DFT results

We ran r2SCAN+rVV10 on tetragonal titanyl nitrate (space group I-4) and found that its unit cell volume (80 atoms) is 1042 Å³.
We ran PET-OMat-S (machine-learned potential) on L10 FeNi and found that its unit-cell volume is 22.39 Å³ and its number of atoms in the cell is 2.
We ran PET-OMAD-S (machine-learned potential) on rhombohedral NbAu3Se3S (space group R3m) and found that its unit cell volume (hexagonal axes, Z = 3) is 644.1 Å³ and its volume per atom is 26.84 Å³.
We ran PET-OMat-S (machine-learned potential) on Gd2Pd6In (space group P-3m1) and found that its unit-cell volume (Z = 1) is 175.3 Å³.
We ran SevenNet-0 (machine-learned potential) on cementite (iron carbide) and found that its unit cell volume (Z = 4) is 151.8 Å³ and its volume per atom is 9.485 Å³.
When tetragonal BeK3H5 (space group I4/mcm) is calculated with r2SCAN+rVV10, the cell volume V is 556.6 Å³ and the number of formula units Z is 4.
When ZnHg4S5 (space group I-4m2) is calculated with r2SCAN meta-GGA, the unit cell volume (20 atoms) is 492.1 Å³ and the volume per atom is 24.60 Å³.
We ran r2SCAN meta-GGA on hexagonal Sn3PtPd5 (space group P6_3/mcm) and found that its volume of the conventional unit cell (18 atoms) is 301.7 Å³.
We ran SevenNet-0 (machine-learned potential) on tetragonal yttrium oxybromide (space group P4/nmm) (remark: doubtful: it relaxed to a cell whose proportions differ from the given one's by over 8%) and found that its conventional cell volume is 139.8 Å³ and its number of formula units Z is 2.
We ran r2SCAN meta-GGA on cubic OsAmRa2O6 (space group Fm-3m) and found that its volume of the conventional unit cell (40 atoms) is 625.6 Å³ and its volume per atom is 15.64 Å³.
We ran r2SCAN+D3(BJ) on monoclinic MoCs2O2S2 (space group C2/c) and found that its unit cell volume is 784.5 Å³ and its number of atoms in the cell is 28.
When tetragonal bismuth oxytelluride (space group I4/mmm) is calculated with SevenNet-l3i5 (machine-learned potential), the cell volume is 208.4 Å³, the number of atoms in the cell is 10 and the volume per atom is 20.84 Å³.
We ran r2SCAN+rVV10 on hexagonal HgRbAs (space group P6_3/mmc) and found that its unit cell volume (6 atoms) is 188.3 Å³.
We ran HSEsol on Zn2Al2Se5 (space group P21) and found that its unit-cell volume is 422.5 Å³ and its number of atoms in the cell is 18.
When Fr2Ba2SbAs (space group Pmma) is calculated with r2SCAN meta-GGA, the conventional cell volume is 606.1 Å³ and the number of formula units Z is 2.
We ran r2SCAN meta-GGA on tetragonal MnTa3 (space group P4/mmm) and found that its volume of the conventional unit cell (Z = 1) is 64.57 Å³.
When trigonal Mg6S5Te (space group P3m1) is calculated with PET-OMat-S (machine-learned potential), the cell volume (12 atoms) is 296.7 Å³.
We ran PET-MAD-S 1.6 (machine-learned potential) on Fr2Na3I2Cl3 (space group Cm) and found that its cell volume V (Z = 2) is 736.4 Å³ and its volume per atom is 36.82 Å³.
We ran WC on Zr3InN (space group Pmmm) and found that its unit cell volume (Z = 1) is 92.00 Å³.
We ran vdW-DF3-opt2 on tetragonal PdLaGeN (space group P4/nmm) and found that its conventional cell volume is 139.5 Å³ and its number of atoms in the cell is 8.
We ran OFR2 on trigonal ScKS2 (space group P-3m1) and found that its cell volume V (4 atoms) is 90.58 Å³.
We ran DFT-LDA on CuYS2 (space group P-4m2) and found that its volume of the unit cell (4 atoms) is 87.05 Å³.
When tetragonal IrNbW2 (space group P4_2/mmc) is calculated with r2SCAN+SOC, the volume of the unit cell is 127.8 Å³ and the number of formula units Z is 2.
When rhombohedral HgMg3TeSe3 (space group R3m) is calculated with r2SCAN meta-GGA, the cell volume V (hexagonal axes) is 688.1 Å³ and the number of formula units Z is 3.